Calculated properties

With HSE06, we obtain for Ag6Si (space group C2/m) an atomic volume of 17.2 A^3/atom.

Calculations on tetragonal MnLaC (space group P4/nmm) with r²SCAN+rVV10 yield a product of resistivity and electron mean free path along the least favourable axis of 26.9 ×10⁻¹⁶ Ω m² and a transport spin polarization of -23 %.

With r²SCAN, we obtain for LaSnF7 (space group P21) a bulk modulus K of 35 GPa.

With r²SCAN, we obtain for hexagonal Sn3La5P (space group P63/mcm) a product of resistivity and electron mean free path along the least favourable axis of 389 ×10⁻¹⁶ Ω m².

Calculations on tetragonal NbKF6 (space group P42/mcm) with r²SCAN yield a 3p-projected electron count per K site in the occupied bands of 6.0, a K 3p-band center vs. VBM (occupied states) of -8.40 eV, a 4d-projected electron count per Nb site in the occupied bands of 2.2, a Nb 4d-band center vs. VBM (occupied states) of -2.72 eV, a 2p-projected electron count per F site in the occupied bands of 5.5 and a F 2p-band center vs. VBM (occupied states) of -1.17 eV.

Calculations on tetragonal In2Cu2PdCoZr2 (space group P-4m2) with r²SCAN yield a minimum Co–In interatomic distance of 2.76 Å, a minimum Cu–In interatomic distance of 2.76 Å, a minimum Zr–Co interatomic distance of 2.76 Å, a minimum Zr–Cu interatomic distance of 2.76 Å and a minimum Pd–In interatomic distance of 2.81 Å.

With r²SCAN, we obtain for monoclinic Rh2LaAs2 (space group C2/m) an EFG Vzz (As) of 14.8 ×10²¹ V/m², a η of the EFG at As of 0.23, an abs(CQ) for As of 112 MHz and a highest As NQR frequency of 56.3 MHz.

Calculations on orthorhombic GeS2 (space group Pnnm) with optB88-vdW yield a wavenumber of the lowest-lying optical phonon at the Brillouin zone centre (negative if imaginary) of -112.0 cm^-1.

With TASK, we obtain for tetragonal Al4InAs4Sb (space group I-4m2) an electron effective mass m* of 0.20 m₀.

With r²SCAN+rVV10 with HSE06 band edges, we obtain for P63mc CdBr2(0001) [4H polytype] on P-3c1 Mg4Nb2O9(0001) an Ev(CdBr2) - Ev(Mg4Nb2O9) of -1.36 eV and an Ec(CdBr2) - Ec(Mg4Nb2O9) of -2.72 eV.

Calculations on hole carriers in rhombohedral GaCdSbSe (space group R3m) with HSE06+SOC yield a largest ratio of power factor to scattering time at 300 K of 2.8 ×10¹⁰ W/(m K² s), a largest ratio of power factor to scattering time at 600 K of 9.1 ×10¹⁰ W/(m K² s) and a largest ratio of power factor to scattering time at 900 K of 18 ×10¹⁰ W/(m K² s).

Calculations on F on O's site in Hf3SnO8 (space group P2) (site 2e at 0.28 0.21 0.82) with r²SCAN with HSE06 band edges yield a transition level ε(+1/-1) measured from the VBM of 4.34 eV and a transition level ε(+1/-1) measured down from the CBM of 1.17 eV.

Calculations on monoclinic MnCoO4 (space group C2/m) with r²SCAN+U+rVV10 yield a site-projected magnetic moment of Co of 1.14 μB.

Calculations on a HfSi(210)/HfS3(001) stack with r²SCAN+rVV10 with HSE06 band edges (remark: this method failed a lab check: a barrier's change between two metals on one substrate) yield an n-type Schottky barrier of 0.18 eV and a p-type Schottky barrier of 1.76 eV.

Calculations on monoclinic WLu2O6 (space group P2/c) (at 600 K) with r²SCAN yield an ω at 50% κph accumulation (100 nm grains) of 59 cm^-1 and an ω at 90% κph accumulation (100 nm grains) of 234 cm^-1.

Calculations on tetragonal Sn2Fe4NbTi (space group P4/mmm) (double counting: fixed, bands: pbesol, kelvin: 600) with PBEsol+DMFT at 600 K with a fixed double counting, paramagnetic yield a PM-state E_gap (DMFT) of 0.0 eV, a mass renormalisation factor within DMFT of 2.00, a γ per formula unit (DMFT) of 37.5 mJ/(mol K²), a maximum single-axis long-lived local moment of the paramagnetic phase from DMFT of 0.50 μB and a maximum DMFT instantaneous local moment √⟨m_z²⟩ of 1.76 μB.

Calculations on tetragonal Ir3MgLa2Sb4 (space group P-4m2) with r²SCAN yield an interband ε2 averaged over 800–2500 nm of 21.

With r²SCAN, we obtain for BaLaBiCuO5 (space group P4mm) a mean atomic spin moment of copper including its induced spin density of 0.66 μB.

Calculations on melt-quenched amorphous SiMgOx (Si:Mg = 79:21) with r²SCAN (remark: a learned potential made the glass) yield a theoretical bandgap energy with band tails included of 4.446 eV.

Calculations on monoclinic Bi2Au2K3Rb (space group Pm) with r²SCAN+rVV10 yield an atomic volume of 35.2 A^3/atom.

Calculations on bcc Fe with r²SCAN yield a magnetic moment of 2.65 Bohr magnetons per atom. Experiment gives it a saturation moment per atom of 2.22 μB (bulk).

With HSE12s, we obtain for hexagonal SnMo2N (space group P63/mmc) an electronic density of states near the Fermi level (within about 0.2 eV) of 0.565 states/eV per atom.

With r²SCAN+rVV10, we obtain for InGaSe3S2 (space group P1) a magnetic moment of 0.00 Bohr magnetons per atom.

With r²SCAN+rVV10, we obtain for defect chalcopyrite Ga2CdTe4 (110) (space group I-4) (remark: may be polar) a surface energy per unit area of 0.54 J/m^2.

Calculations on rhombohedral ScYS2 (space group R-3m) with r²SCAN yield an interband imaginary permittivity ε″ at 3 eV of 1.1 and an interband imaginary permittivity ε″ at 5 eV of 4.0.

Calculations on MgZn2Se3 (space group Cc) (at 300 K) with r²SCAN yield an ω at 50% κph accumulation (100 nm grains) of 55 cm^-1 and an ω at 90% κph accumulation (100 nm grains) of 112 cm^-1.

With r²SCAN+U, we obtain for MnH2Se2O8 (space group P21/c) an energy offset ΔE to the next same-spin valence band of 0.00 eV.

With r²SCAN, we obtain for orthorhombic PtIrVTa (space group Pmmm) an interband imaginary permittivity ε″ at 3 eV of 23 and an interband imaginary permittivity ε″ at 5 eV of 13.

Calculations on trigonal PuInPbBr6 (space group P-31c) with r²SCAN+rVV10 shifted to the HSE06 gap yield a theoretical optical absorption onset relative to Eg of 0.18 eV, a photon energy at which the direct absorption coefficient reaches 10 μm⁻¹ of 4.78 eV, an optical absorption coefficient for vertical transitions at a wavelength of 589 nm of 0.00 per μm and an ideal solar conversion efficiency of a 0.5 micron thick PV cell without phonon-assisted absorption of 5.4 %.

With HSE06, we obtain for BeAl2O4 (space group Fd-3m) a theoretical direct gap Eg^dir of 8.65 eV. Measurements on BeAl2O4 (Pnma) find a band gap of 9.0 eV (approximate value).

Calculations on orthorhombic Ti3Ge (space group Cmcm) with r²SCAN yield a transport spin polarization (negative if minority spins dominate) of 0.00 %, a minimum plasma frequency over all directions of 1.65 eV, a largest plasma energy ħω_p along any direction of 1.87 eV, a ρλ figure of merit of 34.9 10⁻¹⁶ Ω m², a resistivity × electron MFP, best axis of 31.4 10⁻¹⁶ Ω m² and a highest ρλ among the transport axes of 41.3 10⁻¹⁶ Ω m².

With r²SCAN+rVV10, we obtain for monoclinic YbCaI4 (space group C2/m) an in-plane conduction-band effective mass of 0.48 m₀, a conduction-band density-of-states effective mass of 2.0 m₀, a Nc at 300 K of 6.9e+19 per cm³, an energy offset of the second conduction band from the first of 0.03 eV, a hole DOS effective mass of 38 m₀ and an effective density of states in the valence band at 300 K of 5.9e+21 per cm³.